Cd2Zn2SeTe3 (P-4m2) / BEEF-vdW / cell volume: 255.2 Å³ / number of atoms in the cell: 8
Ti-Ru compound Ti4Ru (I4/m) / r2SCAN / unit cell volume (10 atoms): 160.2 Å³
RbH2PO2 (Pnma) / r2SCAN+rVV10 / volume of the conventional unit cell: 365.3 Å³ / number of formula units Z: 4 / volume per atom: 15.22 Å³
Rb2Li4UO6 (P-3m1) / HSE06 / conventional cell volume (13 atoms): 182.4 Å³
TaTiCN (P4/mmm) / PBE / unit cell volume: 41.87 Å³ / number of formula units Z: 1
Ti-Ta-Ru compound TiTa6Ru2 (C2/m) / r2SCAN / conventional cell volume (Z = 2): 300.8 Å³ / volume per atom: 16.71 Å³
HgZn2S2Se (P3m1) / LDA / cell volume V: 129.9 Å³ / number of atoms in the cell: 6 / volume per atom: 21.66 Å³
ordered Cs0.6Na0.4Br (Immm) / r2SCAN+rVV10 / unit cell volume: 707.4 Å³ / number of atoms in the cell: 20
Pt-Cu-Al compound Pt2CuAl (P4/mmm) / EAM (force field) (remark: doubtful: it relaxed to a cell whose proportions differ from the given one's by over 8%) / unit cell volume: 55.98 Å³ / number of atoms in the cell: 4
zinc blende GaSb / PBE+D3(BJ) / cell volume (Z = 4): 230.0 Å³
Hf2ZrPtSe7Te (Pm) / rVV10 / unit cell volume: 306.2 Å³ / number of formula units Z: 1 / volume per atom: 25.51 Å³
Ce-Ag-Au-Ga compound CeAgAuGa2 (P4/nmm) / r2SCAN (remark: doubtful) / unit cell volume (10 atoms): 206.4 Å³
tungsten vanadium nitride (WVN2) (Pmm2) / PBEsol / unit cell volume: 37.10 Å³ / number of formula units Z: 1 / volume per atom: 9.274 Å³
Ga3Al3P2Sb4 (P3m1) / r2SCAN / volume of the conventional unit cell (Z = 1): 314.7 Å³
Sc6S2Se (C2/m) / PBEsol / unit-cell volume: 345.2 Å³ / number of atoms in the cell: 18
Cu-Sn compound Cu3Sn (P63/mmc) / MACE-MPA-0 (machine-learned potential) / cell volume V (Z = 2): 116.0 Å³
In7GaTeSe7 (P3m1) / rev-vdW-DF2 / unit cell volume: 479.0 Å³ / number of formula units Z: 1
YOI (P4/nmm) / SevenNet-l3i5+D3(BJ) (machine-learned potential) / unit cell volume: 140.3 Å³ / number of atoms in the cell: 6 / volume per atom: 23.38 Å³
Zr2InC MAX phase (P63/mmc) / r2SCAN / unit cell volume (8 atoms): 147.3 Å³
BaFeSeO6 (P312) / mBEEF / unit cell volume: 122.0 Å³ / number of formula units Z: 1
Rh-Cu-Mg compound RhCu2Mg3 (P4/mmm) / MS-B86bl / cell volume: 92.23 Å³ / number of atoms in the cell: 6 / volume per atom: 15.37 Å³
Ti2Cu2Si2AsP (P4mm) / PET-OMat-S (machine-learned potential) / unit-cell volume: 113.9 Å³ / number of formula units Z: 1 / volume per atom: 14.24 Å³
cesium gadolinium chloride (CsGdCl4) (P-1) / r2SCAN+rVV10 / volume of the conventional unit cell (Z = 2): 361.3 Å³ / volume per atom: 30.11 Å³
beryllium tin zinc sulfide (Be2SnZn2S5) (Imm2) / optB88-vdW / conventional cell volume: 386.1 Å³ / number of atoms in the cell: 20 / volume per atom: 19.31 Å³